Calculated properties

Within r²SCAN, Sr2Ag7Se6 (space group P-31m) is found to have a net magnetic moment of 0.00 μB/formula unit. Within r2SCAN+rVV10, Na$_{3}$As (sodium arsenide) (space group Fm$\bar{3}$m, cubic) is found to have a total spin moment per formula unit of 0.00 μB. TaHfN$_{3}$ (space group Cmcm, orthorhombic) was studied in B3LYP, where its total spin moment equals 0.00 μB per formula unit. Within r2SCAN+U+rVV10, TlIn2CrBr6 (space group P21/c) is found to have a total magnetic moment per formula unit of 3.0 μB.